First-principles data

When La2VNiO6 in R-3 (-0.5% biaxial strain in the (0001) plane) is calculated with r²SCAN (remark: not the ground state), the strain normal to the (0001) plane is 0.418 %. When ZrSSe in P3m1 (+2% isotropic strain within the (0001) plane) is calculated with r2SCAN+D3(BJ), the strain normal to the (0001) plane is -0.975 %. When CdBe7S5Se3 in P3m1 (+0.5% isotropic strain within the (0001) plane) is calculated with r²SCAN, the strain normal to the (0001) plane is -0.196 %. We ran r²SCAN on scandium oxysulphide (Sc2O2S) in P-3m1 (+1.5% isotropic strain within the (0001) plane) and found that its strain normal to the (0001) plane is -1.135 %. When CaLaPt2Ni6B2 in P6/mmm (+1% isotropic strain within the (0001) plane) is calculated with r²SCAN, the strain normal to the (0001) plane is -0.648 %. When In2Ga3NAs4 in R3m (+2% isotropic strain within the (0001) plane) is calculated with r²SCAN, the strain normal to the (0001) plane is -0.951 %. We ran r²SCAN on Ti2Sn in P63/mmc (+3% biaxial strain in the (0001) plane) and found that its strain normal to the (0001) plane is -0.959 %. When rhombohedral LaFeO3 in R-3c (+1.2% biaxial strain in the (0001) plane) is calculated with r²SCAN, the strain normal to the (0001) plane is -0.846 %.